Calculated properties

* MgGdBC2 (C2/m, #12): DFT-r2SCAN cell volume 280.8 Å³, number of atoms in the cell 20
* NaCdNpBr6 (P-31c): r2SCAN+U unit cell volume 594.5 Å³, number of atoms in the cell 18
* KGeSb (P63mc): PET-OMAD-S (machine-learned potential) unit cell volume (Z = 2) 187.5 Å³, volume per atom 31.25 Å³
* chalcopyrite MgSiP2 (I-42d, #122): MS2 conventional cell volume (Z = 4) 331.0 Å³
* Ti3Ta (I4/mmm, #139): PET-MAD-S 1.6 (machine-learned potential) unit cell volume 140.7 Å³, number of atoms in the cell 8, volume per atom 17.59 Å³
* cubic perovskite MgCsCl3: DFT (LDA) volume of the unit cell (Z = 1) 120.7 Å³, volume per atom 24.14 Å³
* Tl4SiS4 (Cc, #9): r2SCAN+rVV10 volume of the unit cell 970.2 Å³, number of formula units Z 4
* Pt2Co3Fe3 (Fmmm, #69): MACE-MPA-0 (machine-learned potential) unit cell volume (Z = 4) 407.8 Å³, volume per atom 12.75 Å³